DFT results

LaPtAlGe [Cmcm] | PBEsol | conventional cell volume: 330.6 Å³ | number of atoms in the cell: 16 | volume per atom: 20.67 Å³
Sc2BN3 [C2/m, No. 12] | PET-OMAD-S (machine-learned potential) | unit-cell volume: 253.2 Å³ | number of atoms in the cell: 24
Ba3PbS4 [P4/mmm] | PBEsol | unit cell volume: 243.6 Å³ | number of atoms in the cell: 8
MnFe2In [P4/mmm] | PET-OMat-S (machine-learned potential) | volume of the unit cell: 56.88 Å³ | number of formula units Z: 1 | volume per atom: 14.22 Å³
Rh3PtCu4 [P2/m, No. 10] | r2SCAN | cell volume (Z = 1): 103.9 Å³
bismuth(III) oxide [P-3m1, No. 164] | PBEsol | volume of the conventional unit cell (5 atoms): 75.80 Å³
rubidium ozonide [P21, No. 4] | HSE12 (remark: doubtful: it relaxed to a cell whose proportions differ from the given one's by over 8%) | unit cell volume (8 atoms): 142.7 Å³ | volume per atom: 17.84 Å³
InAlTe2 [I-42d] | r2SCAN | volume of the conventional unit cell: 546.8 Å³ | number of atoms in the cell: 16
Zn2GeS3 [P3m1] | rev-vdW-DF2 | cell volume: 133.3 Å³ | number of formula units Z: 1
WMoO6 [P4mm, No. 99] | PET-OMAD-S (machine-learned potential) | unit cell volume (8 atoms): 111.6 Å³
CuPtCl4 [Pbam, No. 55] | r²SCAN+rVV10 | volume of the conventional unit cell (Z = 4): 544.6 Å³ | volume per atom: 22.69 Å³
RuAl5 [P-3m1, No. 164] | MACE-MPA-0 (machine-learned potential) | cell volume V (6 atoms): 93.97 Å³
Ca2IrO5 [Pnma, No. 62] | r2SCAN | cell volume: 400.6 Å³ | number of atoms in the cell: 32
CoNi2CuAl4 [Pmmm, No. 47] | PBEsol | unit cell volume (Z = 1): 95.02 Å³
LaPt2Al3 [C2/m, No. 12] | r2SCAN | volume of the unit cell (Z = 6): 681.5 Å³ | volume per atom: 18.93 Å³
fluorite-type silicon dioxide [Fm-3m, No. 225] | LDA | conventional cell volume (Z = 4): 93.16 Å³